GePb2 (I-4m2) / PET-OMAD-S (machine-learned potential) / volume of the unit cell: 417.6 Å³ / number of atoms in the cell: 12
Zr3SiC4 (P-43m) / SevenNet-l3i5 (machine-learned potential) / volume of the conventional unit cell: 122.5 Å³ / number of formula units Z: 1
Al3GaSb2As2 (Cmm2) / revPBE / unit-cell volume: 436.2 Å³ / number of atoms in the cell: 16
K3SiCl7 (P4/mbm) / DFT (PBEsol) / cell volume (22 atoms): 580.4 Å³
HfNb3N4 (Cm) / DFT (r2SCAN) / unit-cell volume: 173.7 Å³ / number of atoms in the cell: 16
Ag5Zn3 (P2/m) / MACE-MPA-0 (machine-learned potential) / unit cell volume (8 atoms): 133.7 Å³
Ga2PSb (Cm) / PET-OMAD-S (machine-learned potential) / cell volume V: 382.0 Å³ / number of formula units Z: 4
Zr2PdSi2 (P4/mbm) / rSCAN / unit-cell volume: 169.3 Å³ / number of formula units Z: 2
CaNi5Sn2 (I4/mcm) / r²SCAN+rVV10 / volume of the unit cell (Z = 4): 525.1 Å³
spinel Sn3N4 / DFT (PBEsol) / cell volume: 734.9 Å³ / number of formula units Z: 8
Ba3SrTa2O9 (P6_3/m) / DFT (PBEsol) / unit cell volume (30 atoms): 489.2 Å³
Sr2Ni3RuGe4 (C222) / hybrid DFT (HSE06) / unit cell volume: 361.7 Å³ / number of atoms in the cell: 20 / volume per atom: 18.09 Å³
CuGeAs2 (I-42d) / DFT (r2SCAN) / unit cell volume (16 atoms): 340.0 Å³ / volume per atom: 21.25 Å³
V2Ni13 (P-1) / DFT (PBEsol) / cell volume (15 atoms): 158.3 Å³ / volume per atom: 10.55 Å³
C14 TiZn2 (P63/mmc) / revTPSS / volume of the unit cell (Z = 4): 173.4 Å³
HfTi2Ir5 (Amm2) / DFT (r2SCAN) / conventional cell volume (16 atoms): 243.2 Å³
cubic SrZrO3 (Pm-3m) / DFT (PBE) / unit cell volume: 72.62 Å³ / number of formula units Z: 1 / volume per atom: 14.52 Å³
Ba2YAlO5 (P21/m) / DFT (r2SCAN) / unit cell volume (18 atoms): 289.3 Å³
CuAu-ordered InGaSb2 / PET-OMat-S (machine-learned potential) / cell volume: 132.9 Å³ / number of formula units Z: 1
ZrAsTe (Immm) / r²SCAN+rVV10 / cell volume V (Z = 4): 273.0 Å³
CsLiS (P4/nmm) / r²SCAN+rVV10 / unit cell volume: 152.1 Å³ / number of formula units Z: 2
Hf5ZrNi3Pt3Ge6 (Pmm2) / DFT (r2SCAN) / unit cell volume: 322.9 Å³ / number of formula units Z: 1
Hf3ZrIn2 (P-3m1) / PET-OMAD-S (machine-learned potential) / unit cell volume: 127.2 Å³ / number of formula units Z: 1
Re3MoO12 (P4/mmm) / PET-MAD-S 1.6 (machine-learned potential) / unit cell volume: 211.9 Å³ / number of atoms in the cell: 16
Sn3S4Se2 (Cm) / PBE+D3(BJ) / volume of the conventional unit cell (Z = 2): 424.1 Å³
Cd3Sn2Se4Te (R3m) / DFT (r2SCAN) / unit-cell volume (hexagonal axes, 30 atoms): 769.9 Å³ / volume per atom: 25.66 Å³
LiCoGa2 (Fm-3m) / r²SCAN+rVV10 / unit cell volume: 194.6 Å³ / number of atoms in the cell: 16
RuAgZn2 (Fm-3m) / PET-MAD-S 1.6 (machine-learned potential) / cell volume (16 atoms): 226.0 Å³
RbNaZnP2O7 (P2_1/c) / DFT (r2SCAN) / cell volume V (Z = 4): 698.9 Å³
WMoGeSi3 (Cm) / SOGGA11 / unit cell volume: 171.1 Å³ / number of formula units Z: 2
Tl2ScPuS4 (P2/m) / r²SCAN+rVV10 / conventional cell volume (8 atoms): 199.1 Å³
PdSn2 (I4/mcm) / DFT (r2SCAN) / volume of the unit cell (Z = 4): 252.7 Å³ / volume per atom: 21.06 Å³